Calculations on La6AlGe2 (Immm) with r²SCAN yield a PDOS(EF) of lanthanum 5d orbitals per eV per atom of La of 0.71, a PDOS(EF) of lanthanum 4f orbitals per eV per atom of La of 0.065, a PDOS(EF) of aluminum 3p orbitals per eV per atom of Al of 0.23, a PDOS(EF) of germanium 4s orbitals per eV per atom of Ge of 0.006 and a PDOS(EF) of germanium 4p orbitals per eV per atom of Ge of 0.12. With r2SCAN+rVV10, we obtain for BaLuCuTe2Se (Cmcm) a mean atoms-in-molecules (AIM) basin volume for Ba of 27.1 Å^3, a mean atoms-in-molecules (AIM) basin volume for Lu of 15.1 Å^3, a mean atoms-in-molecules (AIM) basin volume for Cu of 15.2 Å^3, a mean atoms-in-molecules (AIM) basin volume for Te of 40.0 Å^3 and a mean atoms-in-molecules (AIM) basin volume for Se of 30.3 Å^3. Calculations on brüggenite (Ca(IO3)2·H2O) with r2SCAN0 yield an εs of 7.9. Calculations on a random alloy of CaSn0.75Zr0.25O3 (Pnma) with r²SCAN yield a mean nearest-neighbour Sn–O distance of 2.07 Å and a mean nearest-neighbour Zr–O distance of 2.09 Å. With r²SCAN, we obtain for Ca3AgAu2 (Cmmm) a mean Bader effective charge QB of Ca of 1.37 e, a mean Bader effective charge QB of Ag of -1.11 e and a mean Bader effective charge QB of Au of -1.50 e. Calculations on K2Ge(IO3)6 (R-3) with r²SCAN yield an electric field gradient Vzz at K of 1.60 ×10²¹ V/m², a K-site field-gradient asymmetry parameter of 0.00, a K quadrupolar coupling magnitude of 2.33 MHz, a frequency of the uppermost K NQR line of 1.16 MHz, an electric field gradient Vzz at Ge of -0.198 ×10²¹ V/m² and a Ge-site field-gradient asymmetry parameter of 0.00. Calculations on Cs2CaCl4 (I4/mmm) with r2SCAN+rVV10 shifted to the HSE06 gap yield a threshold energy for direct absorption of 1 per micrometer of 6.63 eV, a calculated excess of the optical onset over the energy gap of 0.11 eV, a threshold energy for direct absorption of 10 per micrometer of 7.31 eV, an α_dir(589 nm) of 0.00 per μm and a theoretical maximum power conversion efficiency of a 0.5 μm thick solar cell from direct absorption of 0.0 %. Calculations on Zr3ScSb2 (P-4m2) with PET-OMAD-S (machine-learned potential) yield an average volume per atom of 21.9 Å³/atom. Calculations on CoCl3 (R-3) with LDA (remark: doubtful) yield a me* of 3.83 m_0. Calculations on Tc5Si3 (I4/mcm) with r²SCAN yield a pressure derivative of the highest mode frequency of 3.6 cm-1/GPa, a mode Grüneisen parameter of the highest-frequency phonon of 1.87, a smallest Gruneisen parameter of phonon modes at 50 cm-1 and above of 1.4 and a bulk modulus B of 280 GPa. Calculations on Ba3Th2ZrAs6 (C2/m) with r2SCAN+rVV10 shifted to the HSE06 gap yield a long-wavelength refractive index of 3.78, an ion-clamped dielectric constant of 14.3, an index of refraction n for 589 nm light of 3.33, a Δn (long-wavelength limit) of 0.242, a double refraction for 589 nm light of 0.639 and a threshold energy for direct absorption of 1 per micrometer of 0.78 eV. With r²SCAN, we obtain for Y2Cu2Te (P-6m2) a ρa(300 K) of 32 uOhm cm and a resistivity ρc at T = 300 K of 270 uOhm cm. With r2SCAN with HSE06 band edges, we obtain for Si replacing N in Sr3Co(CN)3 (P63/m) (at the allowed chemical potentials that minimize its formation energy) (remark: further charges may be stable) a formation energy with the Fermi level at midgap of 2.84 eV. With r2SCAN+U and HSE06, we obtain for RbV5S8 (Cm) (remark: signs depend on the cell's orientation) a piezoelectric modulus e21 of -0.07 C/m2, a piezoelectric modulus e22 of -0.07 C/m2, a piezoelectric modulus e23 of 0.01 C/m2, a piezoelectric modulus e24 of -0.06 C/m2, a piezoelectric modulus e25 of 0.03 C/m2 and a piezoelectric modulus e26 of 0.10 C/m2. With r²SCAN, we obtain for TiRhPdZn (I-4m2) a titanium 3d occupation number per atom of 2.8, a Ti 3d-band center vs. EF (occupied states) of -2.52 eV, a rhodium 4d occupation number per atom of 8.5, a Rh 4d-band center vs. EF (occupied states) of -2.84 eV, a palladium 4d occupation number per atom of 9.3 and a Pd 4d-band center vs. EF (occupied states) of -3.97 eV. Calculations on a Mg vacancy defect in Cu2MgO4 (I41/a) (chemical potentials set by the host's decomposition products) with r2SCAN with HSE06 band edges yield a formation energy (charge +2, Fermi level at VBM) of 2.50 eV and a formation energy (charge -2, Fermi level at VBM) of 6.63 eV.